Formula & Space group & System & Method & Remark & Result \\
\hline
SnTe2S6 & C2/m & electrons & r2SCAN + spin-orbit coupling & The undoped crystal's own electrons and holes change the coefficient by 10 μV/K or more up to 10¹⁹ per cm³ at 900 K, and the second set's often at heavier doping and lower temperature too. Those values hang on the gap, and on giving electrons and holes the same relaxation time. r2SCAN usually makes a gap too narrow. HSE06 gives these bands a gap of 1.13 eV & Seebeck coefficient at 900 K (doping 1e+18 per cm³) -329 μV/K; Seebeck coefficient at 900 K (doping 1e+19 per cm³) -402 μV/K; Seebeck coefficient at 900 K (doping 1e+20 per cm³) -231 μV/K; Seebeck coefficient at 900 K (doping 1e+21 per cm³) -100 μV/K \\
η-TiNi3 & - & electrons in the conduction band & r2SCAN + spin-orbit coupling & The undoped crystal's own electrons and holes change the coefficient by 10 μV/K or more up to 10²¹ per cm³ at 300 K, up to 10²¹ at 600 K and up to 10²¹ at 900 K, and the second set's often at heavier doping and lower temperature too. Those values, of which some even have their sign reversed, hang on the overlap, and on giving electrons and holes the same relaxation time & Seebeck coefficient at 900 K (doping 1e+21 per cm³) 3 μV/K \\
Ba2LaTaO6 & R-3, no. 148 & electrons in the conduction band & HSE06 + spin-orbit coupling & - & Seebeck coefficient at 900 K (doping 1e+18 per cm³) -766 μV/K; Seebeck coefficient at 900 K (doping 1e+19 per cm³) -568 μV/K; Seebeck coefficient at 900 K (doping 1e+20 per cm³) -370 μV/K; Seebeck coefficient at 900 K (doping 1e+21 per cm³) -177 μV/K \\
ScTaO4 & Pnc2, no. 30 & hole-type charge carriers & r2SCAN + spin-orbit coupling & - & Seebeck coefficient at 900 K (doping 1e+18 per cm³) 878 μV/K; Seebeck coefficient at 900 K (doping 1e+19 per cm³) 680 μV/K; Seebeck coefficient at 900 K (doping 1e+20 per cm³) 482 μV/K; Seebeck coefficient at 900 K (doping 1e+21 per cm³) 284 μV/K \\